Calculated properties

[r2SCAN-L] V-Sn compound V2Sn (I4/mmm): conventional cell volume = 94.84 Å³, number of atoms in the cell = 6
[PBE] Fe-Be-Al compound FeBe4Al (F-43m): conventional cell volume = 215.5 Å³, number of formula units Z = 4
[r²SCAN] titanium oxide (Ti2O3) (Pbcn): conventional cell volume = 202.8 Å³, number of formula units Z = 4, volume per atom = 10.14 Å³
[PBE] erbium holmium iron boride (ErHo2FeB7) (Cmcm): conventional cell volume = 490.2 Å³, number of formula units Z = 4, volume per atom = 11.14 Å³